Q: What does DFT-r2SCAN give for Ba2Ir3O8 [C2/m, no. 12]?
A: The average second-order on-site IFC of Ba atoms is 103 N/m, the average second-order on-site IFC of Ir atoms is 560 N/m and the average second-order on-site IFC of O atoms is 207 N/m.

Q: What does DFT-r2SCAN give for Ca2(AsO4)Cl [Pbcm, no. 57]?
A: The average second-order on-site IFC of Ca atoms is 105 N/m, the average second-order on-site IFC of As atoms is 821 N/m, the average second-order on-site IFC of O atoms is 255 N/m and the average second-order on-site IFC of Cl atoms is 55 N/m.

Q: What does DFT-r2SCAN give for Bi4Ru2O11 [P-1, no. 2]?
A: The average second-order on-site IFC of Bi atoms is 173 N/m, the average second-order on-site IFC of Ru atoms is 481 N/m and the average second-order on-site IFC of O atoms is 163 N/m.

Q: What does DFT-r2SCAN give for GdLu3S6 [P2_1/m, no. 11]?
A: The average second-order on-site IFC of Gd atoms is 112 N/m, the average second-order on-site IFC of Lu atoms is 141 N/m and the average second-order on-site IFC of S atoms is 117 N/m.

Q: What does DFT-r2SCAN give for TlCoPaS3 [Cmcm, no. 63]?
A: The average second-order on-site IFC of Tl atoms is 18 N/m, the average second-order on-site IFC of Co atoms is 108 N/m, the average second-order on-site IFC of Pa atoms is 198 N/m and the average second-order on-site IFC of S atoms is 108 N/m.

Task: estimate the DFT-r2SCAN result for double perovskite Sr2InSbO6.
Answer: average second-order on-site IFC of Sr atoms 113 N/m, average second-order on-site IFC of In atoms 279 N/m, average second-order on-site IFC of Sb atoms 585 N/m and average second-order on-site IFC of O atoms 185 N/m

Q: What does DFT-r2SCAN give for BaCu2S2 [I4/mmm]?
A: The average second-order on-site IFC of Ba atoms is 59 N/m, the average second-order on-site IFC of Cu atoms is 40 N/m and the average second-order on-site IFC of S atoms is 100 N/m.

Task: estimate the DFT-r2SCAN result for zinc tetracyanoplatinate [P4_2/mcm, no. 132].
Answer: average second-order on-site IFC of Zn atoms 186 N/m, average second-order on-site IFC of Pt atoms 447 N/m, average second-order on-site IFC of C atoms 769 N/m and average second-order on-site IFC of N atoms 706 N/m

Q: What does DFT-r2SCAN give for Li3NbO4 [Pmn21]?
A: The average second-order on-site IFC of Li atoms is 74 N/m, the average second-order on-site IFC of Nb atoms is 754 N/m and the average second-order on-site IFC of O atoms is 228 N/m.

Q: What does r²SCAN+rVV10 give for Ba2SrIn2As4 [C2/m, no. 12]?
A: The average second-order on-site IFC of Ba atoms is 51 N/m, the average second-order on-site IFC of Sr atoms is 77 N/m, the average second-order on-site IFC of In atoms is 111 N/m and the average second-order on-site IFC of As atoms is 89 N/m.

Q: What does r²SCAN+U give for BaMn3(PO4)3 [Imma]?
A: The average second-order on-site IFC of Ba atoms is 106 N/m, the average second-order on-site IFC of Mn atoms is 188 N/m, the average second-order on-site IFC of P atoms is 966 N/m and the average second-order on-site IFC of O atoms is 317 N/m.

Task: estimate the r²SCAN+rVV10 result for Ag3NbSe4 [P-43m].
Answer: average second-order on-site IFC of Ag atoms 73 N/m, average second-order on-site IFC of Nb atoms 296 N/m and average second-order on-site IFC of Se atoms 136 N/m

Q: What does r²SCAN+rVV10 give for TiP2Se6 [R3]?
A: The average second-order on-site IFC of Ti atoms is 167 N/m, the average second-order on-site IFC of P atoms is 293 N/m and the average second-order on-site IFC of Se atoms is 121 N/m.